With r2SCAN, we obtain for Ba<sub>3</sub>Rh<sub>4</sub>Ga<sub>4</sub> (I-43m, No. 217) an elastic tensor component C<sub>11</sub> of 118 GPa, an elastic tensor component C<sub>12</sub> of 62.2 GPa and an elastic tensor component C<sub>44</sub> of 28.5 GPa. With r2SCAN, we obtain for Mn4Co3Pt (Pmmm) an elastic tensor component C<sub>11</sub> of 289 GPa, an elastic tensor component C<sub>12</sub> of 149 GPa, an elastic tensor component C<sub>13</sub> of 150 GPa, an elastic tensor component C<sub>22</sub> of 344 GPa, an elastic tensor component C<sub>23</sub> of 91.6 GPa and an elastic tensor component C<sub>33</sub> of 334 GPa. With r2SCAN, we obtain for Ca<sub>2</sub>RuP<sub>4</sub> (Pbca, No. 61) an elastic tensor component C<sub>11</sub> of 230 GPa, an elastic tensor component C<sub>12</sub> of 40.1 GPa, an elastic tensor component C<sub>13</sub> of 24.7 GPa, an elastic tensor component C<sub>22</sub> of 217 GPa, an elastic tensor component C<sub>23</sub> of 37.2 GPa and an elastic tensor component C<sub>33</sub> of 167 GPa. Calculations on cubic Sr2HfIrO6 (Fm-3m, cubic) with r2SCAN yield an elastic tensor component C<sub>11</sub> of 374 GPa, an elastic tensor component C<sub>12</sub> of 97.2 GPa and an elastic tensor component C<sub>44</sub> of 64.8 GPa. Calculations on Sr<sub>2</sub>Au<sub>6</sub>Ge<sub>3</sub> (P-62m, No. 189) with r2SCAN yield an elastic tensor component C<sub>11</sub> of 122 GPa, an elastic tensor component C<sub>12</sub> of 71.8 GPa, an elastic tensor component C<sub>13</sub> of 43.5 GPa and an elastic tensor component C<sub>33</sub> of 110 GPa. Calculations on Y<sub>2</sub>SbAs (P6<sub>3</sub>/mmc, No. 194) with r²SCAN+rVV10 yield an elastic tensor component C<sub>11</sub> of 122 GPa, an elastic tensor component C<sub>12</sub> of 42.9 GPa, an elastic tensor component C<sub>13</sub> of 50.0 GPa, an elastic tensor component C<sub>33</sub> of 138 GPa and an elastic tensor component C<sub>44</sub> of 63.8 GPa. Calculations on Y5ScIn3 (P-62m) with r2SCAN yield an elastic tensor component C<sub>11</sub> of 103 GPa, an elastic tensor component C<sub>12</sub> of 56.0 GPa, an elastic tensor component C<sub>13</sub> of 24.3 GPa, an elastic tensor component C<sub>33</sub> of 108 GPa and an elastic tensor component C<sub>44</sub> of 35.5 GPa. Calculations on La<sub>2</sub>RuN<sub>3</sub> (Immm, No. 71) with r2SCAN yield an elastic tensor component C<sub>11</sub> of 200 GPa, an elastic tensor component C<sub>12</sub> of 91.8 GPa, an elastic tensor component C<sub>13</sub> of 98.5 GPa, an elastic tensor component C<sub>22</sub> of 388 GPa, an elastic tensor component C<sub>23</sub> of 99.7 GPa and an elastic tensor component C<sub>33</sub> of 313 GPa. Calculations on TiV<sub>2</sub>Ir (P4<sub>2</sub>/mmc, No. 131) with r2SCAN yield an elastic tensor component C<sub>11</sub> of 420 GPa, an elastic tensor component C<sub>12</sub> of 156 GPa, an elastic tensor component C<sub>13</sub> of 137 GPa, an elastic tensor component C<sub>44</sub> of 94.1 GPa and an elastic tensor component C<sub>66</sub> of 87.0 GPa. Calculations on VSe2 (Fmm2) with r²SCAN+rVV10 (remark: elastically unstable) yield an elastic tensor component C<sub>11</sub> of 142 GPa, an elastic tensor component C<sub>12</sub> of 14.3 GPa, an elastic tensor component C<sub>13</sub> of 46.6 GPa, an elastic tensor component C<sub>22</sub> of 39.4 GPa, an elastic tensor component C<sub>23</sub> of 6.4 GPa and an elastic tensor component C<sub>33</sub> of 142 GPa. With r2SCAN, we obtain for Ni<sub>2</sub>AuSe<sub>3</sub> (P-3m1, No. 164) an elastic tensor component C<sub>11</sub> of 138 GPa, an elastic tensor component C<sub>12</sub> of 50.7 GPa, an elastic tensor component C<sub>13</sub> of 57.9 GPa, an elastic tensor component C<sub>33</sub> of 99.5 GPa, an elastic tensor component C<sub>44</sub> of 14.2 GPa and an elastic tensor component C<sub>14</sub> of 7.5 GPa. Calculations on In<sub>2</sub>GeS<sub>4</sub> (C2/m, No. 12) with r2SCAN yield an elastic tensor component C<sub>44</sub> of 19.8 GPa, an elastic tensor component C<sub>55</sub> of 28.6 GPa, an elastic tensor component C<sub>66</sub> of 33.3 GPa, an elastic tensor component C<sub>15</sub> of 1.0 GPa, an elastic tensor component C<sub>25</sub> of -13.7 GPa and an elastic tensor component C<sub>35</sub> of -7.8 GPa. With r2SCAN, we obtain for Ca<sub>3</sub>NbN<sub>3</sub> (Cmcm, No. 63) an elastic tensor component C<sub>11</sub> of 163 GPa, an elastic tensor component C<sub>12</sub> of 82.0 GPa, an elastic tensor component C<sub>13</sub> of 55.8 GPa, an elastic tensor component C<sub>22</sub> of 116 GPa, an elastic tensor component C<sub>23</sub> of 45.4 GPa and an elastic tensor component C<sub>33</sub> of 147 GPa. With r2SCAN, we obtain for LaPt<sub>6</sub>Ga<sub>4</sub> (P-6m2, No. 187) an elastic tensor component C<sub>11</sub> of 237 GPa, an elastic tensor component C<sub>12</sub> of 152 GPa, an elastic tensor component C<sub>13</sub> of 143 GPa, an elastic tensor component C<sub>33</sub> of 229 GPa and an elastic tensor component C<sub>44</sub> of 47.9 GPa. With r²SCAN+U, we obtain for ferrous pyrophosphate (P-1, No. 2) an elastic tensor component C<sub>11</sub> of 164 GPa, an elastic tensor component C<sub>12</sub> of 123 GPa, an elastic tensor component C<sub>13</sub> of 67.7 GPa, an elastic tensor component C<sub>22</sub> of 232 GPa, an elastic tensor component C<sub>23</sub> of 107 GPa and an elastic tensor component C<sub>33</sub> of 149 GPa. With r²SCAN+rVV10, we obtain for InSbSe (Pm) an elastic tensor component C<sub>44</sub> of 8.3 GPa, an elastic tensor component C<sub>55</sub> of 4.5 GPa, an elastic tensor component C<sub>66</sub> of 16.8 GPa, an elastic tensor component C<sub>15</sub> of 2.1 GPa, an elastic tensor component C<sub>25</sub> of -2.9 GPa and an elastic tensor component C<sub>35</sub> of -0.6 GPa. With r2SCAN, we obtain for Ti<sub>3</sub>InN (Cmmm, No. 65) an elastic tensor component C<sub>11</sub> of 255 GPa, an elastic tensor component C<sub>12</sub> of 96.9 GPa, an elastic tensor component C<sub>13</sub> of 88.2 GPa, an elastic tensor component C<sub>22</sub> of 190 GPa, an elastic tensor component C<sub>23</sub> of 84.5 GPa and an elastic tensor component C<sub>33</sub> of 265 GPa. Calculations on ZrCu<sub>7</sub>Ga<sub>5</sub> (Imm2, No. 44) with r2SCAN yield an elastic tensor component C<sub>11</sub> of 210 GPa, an elastic tensor component C<sub>12</sub> of 88.0 GPa, an elastic tensor component C<sub>13</sub> of 89.3 GPa, an elastic tensor component C<sub>22</sub> of 277 GPa, an elastic tensor component C<sub>23</sub> of 72.6 GPa and an elastic tensor component C<sub>33</sub> of 252 GPa. Calculations on C<sub>4</sub>H<sub>12</sub>F<sub>10</sub>N<sub>2</sub>Th<sub>2</sub> (P2<sub>1</sub>/c, No. 14) with r²SCAN+rVV10 yield an elastic tensor component C<sub>46</sub> of 1.8 GPa. Calculations on Y2ZrCu6 (P6/mmm) with r2SCAN yield an elastic tensor component C<sub>11</sub> of 156 GPa, an elastic tensor component C<sub>12</sub> of 111 GPa, an elastic tensor component C<sub>13</sub> of 74.1 GPa, an elastic tensor component C<sub>33</sub> of 98.6 GPa and an elastic tensor component C<sub>44</sub> of 20.3 GPa. With r²SCAN+U, we obtain for Ge<sub>3</sub>MoF<sub>9</sub> (Cc, No. 9) an elastic tensor component C<sub>46</sub> of -4.1 GPa. Calculations on CuSbS (Pmn2<sub>1</sub>, No. 31) with r2SCAN yield an elastic tensor component C<sub>11</sub> of 94.9 GPa, an elastic tensor component C<sub>12</sub> of 59.3 GPa, an elastic tensor component C<sub>13</sub> of 61.5 GPa, an elastic tensor component C<sub>22</sub> of 128 GPa, an elastic tensor component C<sub>23</sub> of 71.6 GPa and an elastic tensor component C<sub>33</sub> of 98.8 GPa. Calculations on MgCo<sub>5</sub>(P<sub>2</sub>O<sub>7</sub>)<sub>4</sub> (P-1, No. 2) with r²SCAN+U yield an elastic tensor component C<sub>45</sub> of 6.6 GPa, an elastic tensor component C<sub>46</sub> of 0.0 GPa and an elastic tensor component C<sub>56</sub> of -0.1 GPa. Calculations on Ta<sub>6</sub>WFe (I4/mmm, No. 139) with r2SCAN yield an elastic tensor component C<sub>11</sub> of 319 GPa, an elastic tensor component C<sub>12</sub> of 159 GPa, an elastic tensor component C<sub>13</sub> of 163 GPa, an elastic tensor component C<sub>33</sub> of 283 GPa, an elastic tensor component C<sub>44</sub> of 89.5 GPa and an elastic tensor component C<sub>66</sub> of 75.9 GPa.